Computed values

Within r2SCAN meta-GGA, PrAgSn [P63mc] is found to have a direction-averaged CLTE at 300 K (full QHA with r2SCAN) of 15.9 10⁻⁶/K, a fraction of the positive contribution to thermal expansion canceled by modes with negative Grüneisen parameters at 300 K (r2SCAN) of 0.0 % and a Young's modulus times the square of the r2SCAN mean linear thermal expansion coefficient at 300 K of 21.9 J/(m³ K²).